Calculated properties

SevenNet-l3i5 (machine-learned potential) gives Zr₂Pt₃In₂ (No. 166) a cell volume (hexagonal axes, 21 atoms) of 431.2 Å³ and a volume per atom of 20.53 Å³.
HSE gives InGa₂AlSb₄ (No. 121) a volume of the unit cell of 487.6 Å³ and a number of formula units Z of 2.
GGA-PBEsol gives MoVGaC (P-3m1) a unit cell volume of 98.06 Å³ and a number of formula units Z of 2.
r²SCAN gives Cu₆ZnAl₆ (No. 71) a unit-cell volume (26 atoms) of 357.8 Å³.